First-principles data

LDA run on orthorhombic nickel monosilicide [Pmmn], (100)-oriented surface, thickness t = 4.4 Å finished: density of states within about 0.2 eV of the Fermi level = 0.320 states/eV per atom
HSE06 run on WNi2Au [P4/mmm] finished: density of states within about 0.2 eV of the Fermi level = 0.376 states/eV per atom, mean Fermi velocity = 6.493 10⁵ m/s
r2SCAN run on rhombohedral Ni₃Ge₄ [R3̄m] finished: density of states within about 0.2 eV of the Fermi level = 0.331 states/eV per atom
SCAN+rVV10 run on tetragonal Fe₂CaSi₂ [I4/mmm] finished: density of states within about 0.2 eV of the Fermi level = 0.407 states/eV per atom, spin polarisation near the Fermi level = 48.78 %, largest spin moment on one atom = 2.156 μB